BaMgF<sub>4</sub>(010) deposited on BaSrTi<sub>2</sub>O<sub>6</sub>(100) [perovskite (110)] by r²SCAN+rVV10 with HSE06 band edges → valence offset (film less substrate) -3.47 eV, conduction offset (film less substrate) 2.69 eV